Crystal; Symmetry; System; Functional; Result
Ni₂B (dinickel boride); I4/mcm; at 4.5 GPa; HSE06; lowest optical phonon at the zone centre (negative if imaginary) 146.7 cm⁻¹
(1 2 0) BiAu₃Sr₂ surface; Pmmn; -; r²SCAN; work function 3.42 eV
C₄H₆AgN₃; I-42d; substitutional Si on the N site (Si_N), site 16e at 0.12 0.72 0.23; r2SCAN+rVV10 with HSE06 band edges; "zero phonon line (electron capture at charge 0) 2.28 eV; relaxation energy (electron capture at charge 0) 0.43 eV; mean phonon energy (electron capture at charge 0) 89 meV; emission peak if radiative (electron capture at charge 0) 1.85 eV; emission width at 300 K (electron capture at charge 0) 0.48 eV"
TaLaSr₂O₆; C2/m; -; r²SCAN; "elastic constant (C44) 70.8 GPa; elastic constant (C55) 64.8 GPa; elastic constant (C66) 19.7 GPa; elastic constant (C15) 6.1 GPa; elastic constant (C25) -11.2 GPa; elastic constant (C35) -22.4 GPa"
SiGe3S4Se4; P1; -; r2SCAN+D3(BJ); energy of mixing from SiSSe and GeSSe in the P21/c structure 0.496 meV/atom
Pd5Se8; F-43m; -; r2SCAN+DMFT at 600 K with a fixed double counting, paramagnetic; "paramagnet's gap by DMFT 0.0 eV; mass enhancement by DMFT 1.04; electronic heat capacity coefficient γ by DMFT, per formula unit 9.4 mJ/(mol K²); largest instantaneous local moment along one axis by DMFT 0.99 μB; paramagnet's largest lasting local moment along one axis by DMFT 0.04 μB"
ThCdLi₂Te₄; P2/m; -; PBEsol; lowest optical phonon at the zone centre (negative if imaginary) 24.53 cm⁻¹
IrSr₆Ba₃; Cmcm; -; r²SCAN; "electrons per atom (filled shells, Ba 5p) 6.0; band centre from the Fermi level (filled shells, Ba 5p) -14.58 eV; electrons per atom (filled shells, Ir 5d) 8.9; band centre from the Fermi level (filled shells, Ir 5d) -1.82 eV"
MgHSe; C2/m; -; r2SCAN+rVV10; computed band gap 3.76 eV
PdHf₃; P4/mmm; -; r²SCAN; "width of hyperbolic range 0.00 eV; mean interband ε2 from 800 to 2500 nm 41"
CoYCsCl₆; C2; -; r2SCAN+U+rVV10; site moments (Co) 2.69 μB
Cu4MnSe4; I-42m; -; r²SCAN; volume 19.4 Å³ per atom